Simulation summary

1. Ba1 Ca2 Pb3 S6 (space group C2/m, #12): r2SCAN+SOC cell volume V 640.1 Å³, number of atoms in the cell 24
2. Tl3AsSeS2 (space group Cm): DFT (LDA) volume of the unit cell 352.6 Å³, number of formula units Z 2, volume per atom 25.19 Å³
3. Ir1 Ni3 O5 (space group Cmcm, #63): r2SCAN+U conventional cell volume 376.6 Å³, number of atoms in the cell 36, volume per atom 10.46 Å³
4. Pr4 Rh7 Sb6 (space group Im-3m, #229): DFT (r2SCAN) unit cell volume 712.0 Å³, number of atoms in the cell 34
5. Cd1 Sc1 Sn1 (space group Cmcm, #63): DFT-PBEsol unit-cell volume 260.6 Å³, number of formula units Z 4, volume per atom 21.72 Å³
6. Al2 Au6 Hf7 N5 (space group Cm, #8): DFT (r2SCAN) volume of the unit cell 604.4 Å³, number of atoms in the cell 40
7. rutile HfO2 (space group P42/mnm): DFT-PBE unit-cell volume (Z = 2) 75.17 Å³
8. As1 K1 Li2 (space group Pmmn, #59): PBEsol+D3 unit cell volume (8 atoms) 176.1 Å³
9. Ge3 Mn1 O24 P6 Sr2 (space group P-1, #2): r2SCANh conventional cell volume 848.9 Å³, number of formula units Z 2
10. NdYAl2O6 (space group P21/m): DFT (r2SCAN) cell volume (20 atoms) 208.4 Å³, volume per atom 10.42 Å³
11. Ti2VO6 (space group P42/mnm): r2SCAN+U+rVV10 cell volume V (Z = 2) 183.2 Å³, volume per atom 10.18 Å³
12. wurtzite GaAs: r2SCAN+rVV10 volume of the unit cell 90.00 Å³, number of atoms in the cell 4, volume per atom 22.50 Å³
13. N1 Ti8 (space group P4_2/mnm, #136): DFT (r2SCAN) unit cell volume (Z = 2) 284.2 Å³
14. Ag4 Co1 Sn1 (space group C2/m, #12): GAM conventional cell volume (Z = 2) 220.8 Å³
15. F1 O4 Rb3 (space group Immm, #71): DFT (r2SCAN) cell volume (16 atoms) 331.7 Å³
16. CaPd3B (space group P4mm): mBEEF cell volume V 77.80 Å³, number of formula units Z 1
17. Ag1 Al4 Au3 La2 (space group P-4m2, #115): GAM unit cell volume 212.5 Å³, number of formula units Z 1, volume per atom 21.25 Å³
18. H3 I6 Sc1 Y2 (space group Cm, #8): PET-OMat-S+D3(BJ) (machine-learned potential) unit cell volume 594.0 Å³, number of formula units Z 2
19. Al4 Ga1 Zn3 (space group R-3m, #166): DFT-PBEsol unit cell volume (hexagonal axes) 374.5 Å³, number of formula units Z 3
20. Al1 In1 N3 Y1 (space group I4mm, #107): DFT-PBEsol volume of the conventional unit cell 144.5 Å³, number of formula units Z 2
21. ZrVPb (space group I4/mmm): SOGGA11 unit cell volume 253.0 Å³, number of formula units Z 4, volume per atom 21.08 Å³
22. Ge1 Nb3 (space group P4_2/n, #86): DFT (r2SCAN) unit cell volume (32 atoms) 560.0 Å³, volume per atom 17.50 Å³
23. Al2 As3 Ga2 Sb1 (space group Cmm2, #35): r2SCAN+SOC cell volume V 389.5 Å³, number of atoms in the cell 16
24. Al3 As1 In1 N3 (space group Pm, #6): DFT-PBEsol volume of the conventional unit cell (Z = 1) 112.4 Å³